| formula | symmetry | system | method | remark | result |
|---|---|---|---|---|---|
| KLa2NbO6 | C2/m | - | PET-MAD-S 1.6 (machine-learned potential) | - | cell volume per atom 15.7 Å3/atom |
| Cs2IrF6 | P-3m1 | - | r2SCAN | - | principal EFG component Vzz at the Cs site 2.26 ×10²¹ V/m²; EFG asymmetry parameter η at the Cs site 0.00; modulus of the cesium nuclear quadrupole coupling e²Qq/h 0.187 MHz; frequency of the uppermost Cs NQR line 0.040 MHz; principal EFG component Vzz at the F site 16.7 ×10²¹ V/m²; EFG asymmetry parameter η at the F site 0.21 |
| AlCo2Cu3O6 | C2/m | - | r²SCAN+U | - | computed minimum direct band gap 2.01 eV |
| AuZrHf2N | P4/mmm | - | r2SCAN | - | number of electrons in occupied 2p states per N atom 4.1; occupied N 2p band center relative to the Fermi level -5.68 eV |
| CaAg3Li4F12 | Im-3 | - | HSE06 | - | computed minimum direct band gap 3.68 eV |
| AlSb(001)–LaIr5 interface | - | - | r2SCAN | - | specific interfacial energy -0.71 J/m2 |
| (11-21)-oriented Zn4CoNd surface | P-6m2 | - | r2SCAN | - | surface energy 1.25 J/m2 |
| Y6Si2PSe3 | C2/m | - | r2SCAN | - | lightness (L*) 64; color coordinate a* 2; yellowness (b*) 3; CIELAB chroma C* 4 |
| AlRuY | Pbcm | - | r2SCAN | - | imaginary part of the interband dielectric function at 0.5 eV 52; imaginary part of the interband dielectric function at 0.75 eV 35; imaginary part of the interband dielectric function at 1 eV 34; imaginary part of the interband dielectric function at 1.25 eV 32; imaginary part of the interband dielectric function at 1.5 eV 26; imaginary part of the interband dielectric function at 2 eV 19 |
| Cu3NbS3Se | R3m | neutral S vacancy, 32-atom cell, from the pure elements | vdW-DF3-opt2 | doubtful: it includes the strain energy of another functional's geometry | formation enthalpy 4.06 eV |
| Li3B5O8(OH)2 | P41212 | - | r2SCAN | - | H–O nearest-neighbor distance 0.97 angstrom; B–O nearest-neighbor distance 1.36 angstrom; Li–O nearest-neighbor distance 1.96 angstrom |
| RhBa2 | P-3m1 | same cell size and shape as Ba2Au | HSE06 | - | lowest zone-centre optic mode frequency (negative when imaginary) 20.50 cm-1 |
| ZrNiAl-type SnPdLa | - | +4.5% axial strain in the [11-20] direction | CHGNet 0.3.0 (machine-learned potential) | - | lowest zone-centre optic mode frequency (negative when imaginary) 31.56 cm-1 |
| Si6P | Pnma | - | r2SCAN | - | cell volume per atom 19.5 Å3/atom |
| RbZn4P3 | P4/mmm | holes | r²SCAN + spin-orbit coupling | The undoped crystal's own electrons and holes change the coefficient by 10 μV/K or more up to 10¹⁹ per cm³ at 600 K and up to 10²⁰ at 900 K, and the second set's often at heavier doping and lower temperature too. Those values, of which some even have their sign reversed, hang on the gap, and on giving electrons and holes the same relaxation time. r2SCAN usually makes a gap too narrow. HSE06 gives these bands a gap of 0.96 eV | absolute Seebeck coefficient S(T = 300 K) at doping level N = 1e+18 cm⁻³ 597 μV K⁻¹; absolute Seebeck coefficient S(T = 300 K) at doping level N = 1e+19 cm⁻³ 400 μV K⁻¹; absolute Seebeck coefficient S(T = 300 K) at doping level N = 1e+20 cm⁻³ 209 μV K⁻¹; absolute Seebeck coefficient S(T = 300 K) at doping level N = 1e+21 cm⁻³ 58 μV K⁻¹ |
| Au6Ca5Sr | Cmmm | - | r2SCAN | - | real part of the dielectric function at 633 nm -4.4; imaginary dielectric function ε2(633 nm) 3.9 |